monoclinic MgZn3Ge4O12 (C2)
functional: DFT (PBEsol)
remark: doubtful
hole effective mass (harmonic mean over directions): 2.029 m0

tetragonal NaMg2AlSe4 (sodium magnesium aluminum selenide) (I-42m)
functional: r2SCAN meta-GGA
remark: doubtful
hole effective mass (harmonic mean over directions): 1.646 m0

tetragonal Li2LaInO4 (lithium lanthanum indium oxide) (I-42m)
functional: PBEsol+D3(BJ)
remark: doubtful
hole effective mass (harmonic mean over directions): 2.905 m0

monoclinic Ca2Si3O8 (C2/m)
functional: r2SCAN meta-GGA
remark: doubtful
hole effective mass (harmonic mean over directions): 2.391 m0

trigonal Mg2Al2S3Te2 (P-3m1)
functional: rev-vdW-DF2
hole effective mass (harmonic mean over directions): 0.344 m0
Voigt–Reuss–Hill shear modulus: 21.12 GPa
aggregate Young's modulus Y (VRH): 52.95 GPa
elastic stiffness constant C11: 87.36 GPa
elastic stiffness constant C12: 29.14 GPa

tetragonal In3Al2P5 (indium aluminum phosphide) (I-4m2)
functional: mBEEF
hole effective mass (harmonic mean over directions): 0.290 m0

tetragonal K2Li2SSe (P4mm)
functional: WC
remark: doubtful
hole effective mass (harmonic mean over directions): 1.032 m0

tetragonal K2CdTiO4 (potassium cadmium titanium oxide) (I-4)
functional: vdW-DF3-opt2
remark: doubtful
hole effective mass (harmonic mean over directions): 5.737 m0

triclinic BiSb3Ge2O10 (P1)
functional: r2SCAN meta-GGA
hole effective mass (harmonic mean over directions): 3.005 m0
highest zone-center phonon frequency of the computed cell: 895.7 1/cm

orthorhombic silver aluminate
functional: LAK
hole effective mass (harmonic mean over directions): 2.434 m0

body-centered tetragonal boron nitride
functional: r2SCAN meta-GGA
hole effective mass (harmonic mean over directions): 0.653 m0

monoclinic Hg2Zn2S3Se (Cm)
functional: TM
hole effective mass (harmonic mean over directions): 0.204 m0

CaZn3Se3Te (R3m)
functional: vdW-DF3-opt2
hole effective mass (harmonic mean over directions): 0.249 m0

rhombohedral Mg3ZnSi2S8 (R-3m)
functional: DFT (PBEsol)
hole effective mass (harmonic mean over directions): 0.674 m0
Voigt–Reuss–Hill shear modulus: 39.51 GPa
aggregate Young's modulus Y (VRH): 102.4 GPa
highest zone-center phonon frequency of the computed cell: 468.6 1/cm
alloy formation enthalpy from the Fd-3m parent compounds Mg2SiS4 and Zn2SiS4: 3.485 meV per atom
ν_VRH: 0.296

trigonal KLiZnO2 (potassium lithium zinc oxide) (P3m1)
functional: DFT-LDA
hole effective mass (harmonic mean over directions): 1.068 m0

willemite-type zinc germanate
functional: AM05+U
remark: doubtful
hole effective mass (harmonic mean over directions): 4.466 m0

triclinic C14H18Br2At2N2 (P-1), +0.75% uniaxial strain along [100]
functional: DFT (PBEsol)
remark: doubtful: the cell isn't fully relaxed
hole effective mass (harmonic mean over directions): 3.868 m0
strain energy E_s: 0.015 meV per atom
axial stress under uniaxial loading (tensile positive): 0.110 GPa

orthorhombic Na2Be2AsP (Imma)
functional: AM05
hole effective mass (harmonic mean over directions): 0.320 m0

MgLu2GeO6 (R3)
functional: TASK
remark: doubtful
hole effective mass (harmonic mean over directions): 2.252 m0

rhombohedral GaSiP (R3m)
functional: SCAN
hole effective mass (harmonic mean over directions): 0.271 m0

orthorhombic Zn2HfO4 (zinc hafnium oxide) (Pbam)
functional: r2SCAN meta-GGA
hole effective mass (harmonic mean over directions): 1.392 m0
optical transition energy (median): 9.227 eV

Cs3K2AgSb2 (R-3m)
functional: AM05
remark: doubtful
hole effective mass (harmonic mean over directions): 1.213 m0

orthorhombic C10H6P4O4 (Fmmm)
functional: v2-sregTM
hole effective mass (harmonic mean over directions): 0.225 m0

triclinic C22H12S4 (P-1), at 4 GPa
functional: HSE06+D3
remark: doubtful
hole effective mass (harmonic mean over directions): 3.295 m0